DFT results

Hf3TiC4 in R-3m by r2SCAN, for the best-conducting or the mean polarisation (remark: above a zero of ε1 at 1.07 eV that is too damped to count) → lowest plasmon energy for the electric field along the most conductive direction or averaged over directions 21.79 eV
Rb2BaSnSe4 in I-42m, #121 by r2SCAN+rVV10 → electron DOS effective mass 0.38 m₀, conduction-band effective DOS at 300 K 6e+18 per cm³, energy separation to the next conduction band 1.33 eV, effective mass of holes 1.9 m₀, hole DOS mass mdh 2.5 m₀, effective DOS Nv (T = 300 K) 9.7e+19 per cm³
Rb5Pa3Te8 in R-3m, #166 by r2SCAN+rVV10 → energy above the hull (EAH) 40 meV atom⁻¹, E_coh per atom 3.99 eV per atom, density ρ 5.55 g cm⁻³, SOC-corrected formation energy -1.185 eV per atom
TaNiAl2 in P4/mmm, #123 by rev-vdW-DF2 → density of states within about 0.2 eV of the Fermi energy 0.455 states/eV per atom, mean Fermi speed 4.159 10⁵ m/s